Calculated properties

- KScSn2O6 (Pmm2): SevenNet-0 (machine-learned potential) conventional cell volume (10 atoms) 141.2 Å³
- Ni$_{3}$S$_{2}$ (Cmcm): r2SCAN cell volume V 240.2 Å³, number of atoms in the cell 20, volume per atom 12.01 Å³
- BaLi (Pm$\bar{3}$m): BLYP unit cell volume 84.16 Å³, number of formula units Z 1, volume per atom 42.08 Å³
- SbNbS$_{4}$ (P$\bar{6}$m2): PBE+D3(BJ) conventional cell volume 120.7 Å³, number of atoms in the cell 6
- Ru2VSi (Fm-3m): LAK unit cell volume 211.5 Å³, number of formula units Z 4
- RuPdNi$_{2}$Ge$_{2}$ (P4mm): HSE03 unit cell volume (Z = 1) 78.26 Å³, volume per atom 13.04 Å³
- tetragonal PdO: r2SCAN volume of the conventional unit cell 50.04 Å³, number of formula units Z 2
- monoclinic Sr$_{2}$CaWO$_{6}$: HSE06 conventional cell volume (Z = 2) 276.8 Å³, volume per atom 13.84 Å³
- CF$_{2}$OS (P2$_{1}$/c): r²SCAN+D3(BJ) unit cell volume 306.5 Å³, number of formula units Z 4, volume per atom 15.32 Å³
- SrV$_{10}$O$_{15}$ (Cmce): r2SCAN cell volume (104 atoms) 1084 Å³, volume per atom 10.42 Å³
- HgZn4S4Te (Cm): Stillinger-Weber (force field) unit-cell volume 447.5 Å³, number of formula units Z 2
- B2 TiZn: MACE-MPA-0 (machine-learned potential) cell volume 30.93 Å³, number of formula units Z 1, volume per atom 15.46 Å³